First-principles data

According to r2SCAN+rVV10, C₈H₁₈BrLiN₂O₄ (Fdd2) has a heat capacity Cv at 50 K of 82 J/(mol K), a heat capacity Cv at 100 K of 153 J/(mol K), a heat capacity Cv at 200 K of 241 J/(mol K), a heat capacity Cv at 298 K of 313 J/(mol K), a heat capacity Cv at 600 K of 496 J/(mol K) and a heat capacity Cv at 1000 K of 636 J/(mol K).

At the r2SCAN level, Mg5AgIn8 (I-4) shows a hull distance of 75 meV atom⁻¹, a crystal binding energy relative to isolated atoms of 2.23 eV atom⁻¹, a total DOS at the Fermi energy of 0.34 per eV per atom, a γ_band of 11.3 mJ/(mol K²) and a mass per unit volume of 5.68 g/cm³.

At the a learned potential, harmonic, at constant volume, without any electrons' part, on a structure that the potential relaxed and DFT didn't level, MnGe₃S₈F₄₈ (C2/m) shows a harmonic vibrational heat capacity at T = 298 K using a machine-learning force field (MLFF) of 1128 J/(mol K).

According to PBEsol+DMFT, TiWPtAl3 (Amm2) (-3% uniaxial strain along [010]) has a Sommerfeld coefficient γ of 3.606 mJ/(mol K²).

At the PBEsol+DMFT level, AlMn₂Ge (I4mm) (+1% uniaxial strain along [110]) shows a Sommerfeld coefficient γ of 11.200 mJ/(mol K²).

At the r2SCAN level, Y8C3OSe3 (R-3m) shows a hull distance of 50 meV atom⁻¹, a crystal binding energy relative to isolated atoms of 5.93 eV atom⁻¹, a total DOS at the Fermi energy of 0.33 per eV per atom, a γ_band of 11.7 mJ/(mol K²) and a mass per unit volume of 5.38 g/cm³.

At the r2SCAN level, Cr₄AlMnS₈ (F-43m) shows a heat capacity Cv at 50 K of 45 J/(mol K), a heat capacity Cv at 100 K of 147 J/(mol K), a heat capacity Cv at 200 K of 267 J/(mol K), a heat capacity Cv at 298 K of 308 J/(mol K), a heat capacity Cv at 600 K of 337 J/(mol K) and a heat capacity Cv at 1000 K of 346 J/(mol K).

At the PBEsol+DMFT level, WNbSe₅ (P2₁/m) shows a Sommerfeld coefficient γ of 3.045 mJ/(mol K²).

At the r2SCAN level, MnCo2ZnN (P4/mmm) shows a hull distance of 87 meV atom⁻¹, a crystal binding energy relative to isolated atoms of 3.96 eV atom⁻¹, a total DOS at the Fermi energy of 0.53 per eV per atom, a γ_band of 6.20 mJ/(mol K²) and a mass per unit volume of 7.68 g/cm³.

At the PBEsol+DMFT level, NbTaTi (I4mm) shows a Sommerfeld coefficient γ of 16.155 mJ/(mol K²).

At the r2SCAN level, ErNi5Si3 (Pnma) shows a hull distance of 0.0 meV atom⁻¹, a total DOS at the Fermi energy of 0.43 per eV per atom, a γ_band of 9.09 mJ/(mol K²) and a mass per unit volume of 7.95 g/cm³.

According to PBEsol+DMFT, Al₄NiPtAgRh (Pmmm) has a Sommerfeld coefficient γ of 6.944 mJ/(mol K²).

According to r2SCAN, ScAgS2 (P-421m) has a min. optical phonon freq. at Γ (imag. as negative) of 42.62 1/cm, an average linear CTE at 300 K of 15.03 ppm/K, a linear thermal expansion coefficient perpendicular to the c axis at 300 K of 27.04 ppm/K, a CTE ∥ c at 300 K of -8.996 ppm/K, a Grüneisen coefficient at a temperature of 300 K of 1.764 and a Cp at 300 K of 94.72 J/(mol K).

According to r2SCAN, Zr2Co4P3 (P-62m) has a hull distance of 0.0 meV atom⁻¹, a crystal binding energy relative to isolated atoms of 5.48 eV atom⁻¹, a total DOS at the Fermi energy of 0.37 per eV per atom, a γ_band of 7.83 mJ/(mol K²) and a mass per unit volume of 7.43 g/cm³.

At the PBEsol level, Cu2InScO4 (P2/m) shows a min. optical phonon freq. at Γ (imag. as negative) of 39.65 1/cm, an average linear CTE at 300 K of 2.716 ppm/K, a Grüneisen coefficient at a temperature of 300 K of 0.420, a Cp at 300 K of 160.64 J/(mol K) and a S at 298.15 K of 190.16 J/(mol K).

At the r2SCAN+rVV10 level, Al₂LaBa₂Sb₄ (C2/m) shows a hull distance of 62 meV atom⁻¹, a crystal binding energy relative to isolated atoms of 3.97 eV atom⁻¹, a total DOS at the Fermi energy of 0.43 per eV per atom, a γ_band of 9.18 mJ/(mol K²), a mass per unit volume of 5.34 g/cm³ and a SOC-corrected formation energy of -0.927 eV atom⁻¹.

According to r2SCAN, SnFeHf (P-62m) has a hull distance of 80 meV atom⁻¹, a crystal binding energy relative to isolated atoms of 4.95 eV atom⁻¹, a total DOS at the Fermi energy of 0.36 per eV per atom, a γ_band of 2.52 mJ/(mol K²), a mass per unit volume of 11.04 g/cm³ and a SOC-corrected formation energy of -0.186 eV atom⁻¹.

According to r2SCAN+U, Co₃ZnF₈ (C222) has a vibrational entropy at 50 K of 22 J/(mol K), a vibrational entropy at 100 K of 77 J/(mol K), a vibrational entropy at 200 K of 196 J/(mol K), a vibrational entropy at 298 K of 290 J/(mol K), a vibrational entropy at 600 K of 484 J/(mol K) and a vibrational entropy at 1000 K of 632 J/(mol K).

According to r2SCAN+rVV10, CsKCa2Sb2 (P4mm) has a vibrational entropy at 50 K of 57.6 J/(mol K), a vibrational entropy at 100 K of 128.4 J/(mol K), a vibrational entropy at 200 K of 220.2 J/(mol K), a vibrational entropy at 298 K of 277.2 J/(mol K), a vibrational entropy at 600 K of 380.4 J/(mol K) and a vibrational entropy at 1000 K of 456.6 J/(mol K).

According to harmonic phonons in HSE06 (as a correction to r2SCAN's), Li₂O₂ (C2/m) (element: Li) has a high-to-low edge ratio of the lowest-lying vibrational band gap with the HSE06 hybrid functional (1 for a gapless spectrum) of 1.34, a HSE06 zero-point energy of 77.0 meV atom⁻¹, a HSE06 vibrational entropy S_vib at 298 K of 59.2 J/(mol K), a heat capacity at 298 K in the harmonic approximation (HSE06) of 72.0 J/(mol K), an average vibrational frequency of Li (HSE06) of 425 1/cm and a HSE06 mean force constant of Li of 80 N/m. In experiments on Li2O2 (P63/mmc), the standard entropy is 13.5 cal/(mol K) (298 K) and the heat capacity is 70.6 J/(mol K) (298 K).

According to r2SCAN, Ni₃Al alloyed with Pt at 2 of 15 Ni positions has a volume change on formation from the elements of -6.59 %, a heat of formation (ΔH_form) of -0.483 eV/atom and an energy relative to competing phases of -0.0067 eV/atom.

According to r2SCAN, MgAu12Zn6 (R-3) has a hull distance of 23 meV atom⁻¹, a crystal binding energy relative to isolated atoms of 2.94 eV atom⁻¹, a total DOS at the Fermi energy of 0.28 per eV per atom, a γ_band of 12.3 mJ/(mol K²), a mass per unit volume of 14.8 g/cm³ and a SOC-corrected formation energy of -0.230 eV atom⁻¹.

At the r2SCAN+rVV10 level, Ba2PdAgSb2 (P-6m2) shows a hull distance of 6 meV atom⁻¹, a crystal binding energy relative to isolated atoms of 3.91 eV atom⁻¹, a total DOS at the Fermi energy of 0.24 per eV per atom, a γ_band of 3.42 mJ/(mol K²), a mass per unit volume of 6.65 g/cm³ and a SOC-corrected formation energy of -0.965 eV atom⁻¹.

According to r2SCAN+rVV10, CaLa₂CBi (P4/mmm) has a hull distance of 30 meV atom⁻¹, a crystal binding energy relative to isolated atoms of 4.83 eV atom⁻¹, a total DOS at the Fermi energy of 0.48 per eV per atom, a γ_band of 5.60 mJ/(mol K²), a mass per unit volume of 6.57 g/cm³ and a SOC-corrected formation energy of -0.632 eV atom⁻¹.